Calculated properties

DFT-r2SCAN run on Sr6Mn2TiGe3O18 (Pmmm) finished: conventional cell volume = 334.2 Å³, number of atoms in the cell = 30, volume per atom = 11.14 Å³
HSEsol run on Hf2N2Te (P42/mmc, No. 131) finished: conventional cell volume = 374.4 Å³, number of formula units Z = 4